Calculated properties

Q: What does DFT (LDA) give for the Co-Cu compound CoCu (P-6m2, no. 187) (2 GPa) (remark: doubtful: it includes the strain energy of another functional's geometry)?
A: The enthalpy relative to the P3m1 structure is 103.2 meV/atom.